DFT results

When elpasolite Cs2NaLaBr6 is calculated with r2SCAN+rVV10, the B/G is 1.93, the longitudinal acoustic velocity is 2.86 km s⁻¹, the transverse wave speed cT is 1.58 km s⁻¹, the mean sound velocity vm is 1.76 km s⁻¹, the Debye temperature is 156 K and the κ_min is 0.30 W/m·K.
We ran r²SCAN on Sr3Ca12Y (P4/mmm) (remark: metallic, and in good metals electrons carry most of the heat) and found that its B/G is 2.14, its longitudinal acoustic velocity is 3.81 km s⁻¹, its transverse wave speed cT is 2.04 km s⁻¹, its mean sound velocity vm is 2.28 km s⁻¹, its Debye temperature is 191 K and its κ_min is 0.35 W/m·K.
When Mg2Ru5AlP2 (P4/mbm) is calculated with r²SCAN (remark: metallic, and in good metals electrons carry most of the heat), the B/G is 1.96, the longitudinal acoustic velocity is 6.47 km s⁻¹, the transverse wave speed cT is 3.57 km s⁻¹, the mean sound velocity vm is 3.98 km s⁻¹, the Debye temperature is 489 K and the κ_min is 1.3 W/m·K.
When CaY2CBi (P4/mmm) is calculated with r²SCAN (remark: metallic, and in good metals electrons carry most of the heat), the B/G is 1.31, the longitudinal acoustic velocity is 4.80 km s⁻¹, the transverse wave speed cT is 2.95 km s⁻¹, the mean sound velocity vm is 3.26 km s⁻¹, the Debye temperature is 335 K and the κ_min is 0.71 W/m·K.